Computed values

According to r²SCAN, Ni₂RhPtSi₂ in #99 has an elastic stiffness C11 of 291 GPa, an elastic stiffness C12 of 208 GPa, an elastic stiffness C13 of 184 GPa, an elastic stiffness C33 of 399 GPa, an elastic stiffness C44 of 90.8 GPa and an elastic stiffness C66 of 122 GPa. According to r²SCAN, Gd₂TeO₆ in #19 has an elastic stiffness C11 of 231 GPa, an elastic stiffness C12 of 101 GPa, an elastic stiffness C13 of 106 GPa, an elastic stiffness C22 of 217 GPa, an elastic stiffness C23 of 85.2 GPa and an elastic stiffness C33 of 207 GPa. According to r²SCAN, MnInHfS₃ in #63 has an elastic stiffness C44 of 24.0 GPa, an elastic stiffness C55 of 34.3 GPa and an elastic stiffness C66 of 8.3 GPa. According to r²SCAN, LaNiRhSnP in #129 has an elastic stiffness C11 of 175 GPa, an elastic stiffness C12 of 89.6 GPa, an elastic stiffness C13 of 111 GPa, an elastic stiffness C33 of 190 GPa, an elastic stiffness C44 of 59.4 GPa and an elastic stiffness C66 of 50.8 GPa. At the r²SCAN level, Sc₆Au₅Ga in #65 shows an elastic stiffness C11 of 172 GPa, an elastic stiffness C12 of 68.9 GPa, an elastic stiffness C13 of 96.2 GPa, an elastic stiffness C22 of 163 GPa, an elastic stiffness C23 of 91.4 GPa and an elastic stiffness C33 of 139 GPa. According to r²SCAN, TbFe₆Ga₆ in #71 has an elastic stiffness C44 of 50.9 GPa, an elastic stiffness C55 of 76.0 GPa and an elastic stiffness C66 of 57.6 GPa. At the r2SCAN+rVV10 level, Ba₂AuGaN in #11 shows an elastic stiffness C11 of 53.5 GPa, an elastic stiffness C12 of 42.4 GPa, an elastic stiffness C13 of 21.0 GPa, an elastic stiffness C22 of 68.9 GPa, an elastic stiffness C23 of 30.4 GPa and an elastic stiffness C33 of 42.3 GPa. At the r²SCAN level, BaFeGe₂ in #12 shows an elastic stiffness C11 of 99.4 GPa, an elastic stiffness C12 of 29.6 GPa, an elastic stiffness C13 of 47.7 GPa, an elastic stiffness C22 of 95.6 GPa, an elastic stiffness C23 of 35.8 GPa and an elastic stiffness C33 of 99.0 GPa. According to r²SCAN, CaCu₂Al in #194 has an elastic stiffness C11 of 165 GPa, an elastic stiffness C12 of 50.5 GPa, an elastic stiffness C13 of 16.9 GPa, an elastic stiffness C33 of 88.6 GPa and an elastic stiffness C44 of 17.0 GPa. At the r2SCAN+rVV10 level, PbFCl-type BaHBr shows an elastic stiffness C11 of 63.2 GPa, an elastic stiffness C12 of 22.9 GPa, an elastic stiffness C13 of 25.1 GPa, an elastic stiffness C33 of 43.2 GPa, an elastic stiffness C44 of 19.7 GPa and an elastic stiffness C66 of 25.3 GPa. At the r²SCAN level, SrTiSi₂O₇ in #63 shows an elastic stiffness C44 of 30.9 GPa, an elastic stiffness C55 of 79.5 GPa and an elastic stiffness C66 of 17.5 GPa. According to r²SCAN, Ta₅VSb₂ in #115 has an elastic stiffness C11 of 374 GPa, an elastic stiffness C12 of 108 GPa, an elastic stiffness C13 of 103 GPa, an elastic stiffness C33 of 389 GPa, an elastic stiffness C44 of 70.9 GPa and an elastic stiffness C66 of 60.1 GPa.